Calculated properties

HSE06 predicts that the tungsten 4f7/2 core state in triclinic cupric tungstate has an E_B referred to the valence-band maximum (VBM) of 32.40 eV.
r2SCAN predicts that the carbon 1s core state in monoclinic disilver carbonate (reference: graphite, in space group 194) has an E_B referred to the valence-band maximum (VBM) of 288.42 eV, a shift in binding energy of 4.02 eV, an initial-state contribution to the core-level shift of 2.89 eV and a final-state contribution to the core-level shift of 1.12 eV.
r2SCAN gives the oxygen 1s core state in AlInZnO4 in Cmcm (reference: IrO2, in space group 136) an E_B referred to the valence-band maximum (VBM) of 528.85 eV, a shift in binding energy of -1.15 eV, an initial-state contribution to the core-level shift of -3.04 eV and a final-state contribution to the core-level shift of 1.89 eV.
r2SCAN predicts that the sulfur 2p core state in 2H-molybdenum(IV) sulfide (reference: 2H-TaS2, in space group 194) has an E_B referred to the valence-band maximum (VBM) of 161.81 eV, a shift in binding energy of 1.00 eV, an initial-state contribution to the core-level shift of 0.81 eV and a final-state contribution to the core-level shift of 0.19 eV.
HSE06 gives the Cu 2p3/2 core level of CuMnO2 in C2/m an E_B referred to the valence-band maximum (VBM) of 929.34 eV.
r2SCAN predicts that the oxygen 1s core state in β-tellurium(VI) oxide (reference: IrO2, in space group 136) has an E_B referred to the valence-band maximum (VBM) of 528.43 eV, a shift in binding energy of -1.57 eV, an initial-state contribution to the core-level shift of -3.19 eV and a final-state contribution to the core-level shift of 1.62 eV.
HSE06 gives the oxygen 1s core state in zinc monoxide an E_B referred to the valence-band maximum (VBM) of 527.37 eV.
HSE06 gives the In 3d5/2 core level of CuIn2AsTe2 in I-4m2 an E_B referred to the valence-band maximum (VBM) of 441.77 eV.
HSE06 gives the O 1s core level of calcite CaCO3 in R-3c an E_B referred to the valence-band maximum (VBM) of 528.35 eV.
r2SCAN predicts that the Ag 3d core level of Ag2CdGeS4 in Pmn21 (reference: silver, in space group 225) has an E_B referred to the valence-band maximum (VBM) of 367.36 eV, a shift in binding energy of -0.94 eV, an initial-state contribution to the core-level shift of -1.88 eV and a final-state contribution to the core-level shift of 0.94 eV.
r2SCAN predicts that the Ge 3d core level of Zr3GeO8 in I-42m (reference: germanium, in space group 227) has an E_B referred to the valence-band maximum (VBM) of 28.55 eV, a shift in binding energy of -0.81 eV, an initial-state contribution to the core-level shift of -1.74 eV and a final-state contribution to the core-level shift of 0.93 eV.
HSE06 gives the tin 3d5/2 core state in AgSnO5As in C2/c an E_B referred to the valence-band maximum (VBM) of 482.28 eV.
r2SCAN gives the oxygen 1s core state in ordered Hf0.5Zr0.5O2 in P-1 (reference: IrO2, in space group 136) an E_B referred to the valence-band maximum (VBM) of 528.00 eV, a shift in binding energy of -2.00 eV, an initial-state contribution to the core-level shift of -3.58 eV and a final-state contribution to the core-level shift of 1.57 eV.